Computed values

formula, space group, method, result
SiGe, Pmma, GFN1-xTB (tight binding), cell volume 92.40 Å³; number of atoms in the cell 4
VCl2F2, I4/mmm, r2SCAN+rVV10, cell volume 199.6 Å³; number of atoms in the cell 10
Zr4NiPtGe2Si2, Cm, r2SCAN+rVV10, cell volume 336.5 Å³; number of formula units Z 2
Ni4Al3Ge, Im-3m, r2SCAN+rVV10, cell volume (16 atoms) 187.4 Å³
Ba3SrIr2O9, P-3m1, DFT-r2SCAN, cell volume (15 atoms) 220.8 Å³
PtHf2S5, P-1, r2SCAN+rVV10, cell volume (16 atoms) 345.1 Å³; volume per atom 21.57 Å³
LiMgTi2N, P3m1, DFT-PBEsol, cell volume (5 atoms) 77.35 Å³
Ag2SbInTe4, C2, DFT-r2SCAN, cell volume (Z = 2) 571.9 Å³
Li2CuAs, F-43m, r2SCAN+D4, cell volume (16 atoms) 205.7 Å³
Sn2BiSbS5, Cm, DFT-r2SCAN, cell volume 479.2 Å³; number of formula units Z 2
Ca3Se2Te, P-3m1, DFT-PBEsol, cell volume (Z = 1) 162.8 Å³
FeCrRh2O6, R3, r2SCAN+U, cell volume (hexagonal axes) 309.0 Å³; number of atoms in the cell 30